Task: estimate the r²SCAN result for MoPr<sub>2</sub>C<sub>2</sub> (space group #136).
Answer: absorptive part of the interband relative permittivity at 3 eV 14 and absorptive part of the interband relative permittivity at 5 eV 9.9

Task: estimate the r2SCAN+U+rVV10 result for NiLiRb<sub>2</sub>Cl<sub>6</sub> (space group #164).
Answer: absorptive part of the interband relative permittivity at 0.5 eV 3.9, absorptive part of the interband relative permittivity at 0.75 eV 6.2, absorptive part of the interband relative permittivity at 1 eV 1.5, absorptive part of the interband relative permittivity at 1.25 eV 0.47, absorptive part of the interband relative permittivity at 1.5 eV 0.23 and absorptive part of the interband relative permittivity at 2 eV 0.32

Q: What does r²SCAN give for PdRhFe<sub>2</sub> (space group #123)?
A: The absorptive part of the interband relative permittivity at 0.5 eV is 35, the absorptive part of the interband relative permittivity at 0.75 eV is 27, the absorptive part of the interband relative permittivity at 1 eV is 27, the absorptive part of the interband relative permittivity at 1.25 eV is 30, the absorptive part of the interband relative permittivity at 1.5 eV is 27 and the absorptive part of the interband relative permittivity at 2 eV is 22.

Q: What does r²SCAN give for Y2RhPd3Ge4 (space group P-4m2)?
A: The absorptive part of the interband relative permittivity at 3 eV is 9.4 and the absorptive part of the interband relative permittivity at 5 eV is 7.8.

Q: What does r²SCAN give for In<sub>2</sub>Ag<sub>2</sub>CaBa (space group #164)?
A: The absorptive part of the interband relative permittivity at 0.5 eV is 35, the absorptive part of the interband relative permittivity at 0.75 eV is 25, the absorptive part of the interband relative permittivity at 1 eV is 33, the absorptive part of the interband relative permittivity at 1.25 eV is 22, the absorptive part of the interband relative permittivity at 1.5 eV is 20 and the absorptive part of the interband relative permittivity at 2 eV is 12.

Task: estimate the r²SCAN result for Ni4ZnIn intermetallic (space group C2/m).
Answer: absorptive part of the interband relative permittivity at 0.5 eV 55, absorptive part of the interband relative permittivity at 0.75 eV 42, absorptive part of the interband relative permittivity at 1 eV 30, absorptive part of the interband relative permittivity at 1.25 eV 23, absorptive part of the interband relative permittivity at 1.5 eV 18 and absorptive part of the interband relative permittivity at 2 eV 12

Task: estimate the r2SCAN+rVV10 result for PdLaBaSe<sub>3</sub> (space group #63).
Answer: absorptive part of the interband relative permittivity at 3 eV 6.0 and absorptive part of the interband relative permittivity at 5 eV 5.8

Q: What does r²SCAN give for CaRh2B2 (space group I4/mmm)?
A: The absorptive part of the interband relative permittivity at 0.5 eV is 70, the absorptive part of the interband relative permittivity at 0.75 eV is 41, the absorptive part of the interband relative permittivity at 1 eV is 27, the absorptive part of the interband relative permittivity at 1.25 eV is 24, the absorptive part of the interband relative permittivity at 1.5 eV is 16 and the absorptive part of the interband relative permittivity at 2 eV is 13.

Q: What does r²SCAN give for Ag<sub>2</sub>Mg<sub>10</sub>Ba (space group #69)?
A: The absorptive part of the interband relative permittivity at 0.5 eV is 131, the absorptive part of the interband relative permittivity at 0.75 eV is 67, the absorptive part of the interband relative permittivity at 1 eV is 35, the absorptive part of the interband relative permittivity at 1.25 eV is 30, the absorptive part of the interband relative permittivity at 1.5 eV is 29 and the absorptive part of the interband relative permittivity at 2 eV is 14.

Task: estimate the r²SCAN result for Ag<sub>2</sub>Mg<sub>3</sub>Sr (space group #191).
Answer: absorptive part of the interband relative permittivity at 3 eV 3.0 and absorptive part of the interband relative permittivity at 5 eV 2.3

Q: What does r²SCAN give for ZnAl5 (space group P4/mmm)?
A: The absorptive part of the interband relative permittivity at 3 eV is 8.0 and the absorptive part of the interband relative permittivity at 5 eV is 1.4.

Task: estimate the r²SCAN result for BaNiSn3 (space group I4mm).
Answer: absorptive part of the interband relative permittivity at 0.5 eV 47, absorptive part of the interband relative permittivity at 0.75 eV 44, absorptive part of the interband relative permittivity at 1 eV 23, absorptive part of the interband relative permittivity at 1.25 eV 23, absorptive part of the interband relative permittivity at 1.5 eV 27 and absorptive part of the interband relative permittivity at 2 eV 22